First-principles data

According to DFT (r2SCAN), Eu2ZnSi3 (space group P6/mmm) has a volume of the conventional unit cell of 256.2 Å³, a number of atoms in the cell of 12 and a volume per atom of 21.35 Å³. At the DFT (r2SCAN) level, Ba2NiP (space group Amm2) shows a conventional cell volume (8 atoms) of 221.4 Å³. At the DFT (r2SCAN) level, NbRu2In (space group I4/mmm) shows a unit-cell volume (8 atoms) of 127.4 Å³. According to DFT (r2SCAN), BaAu2As2 (space group C2/m) has a conventional cell volume of 234.0 Å³ and a number of formula units Z of 2.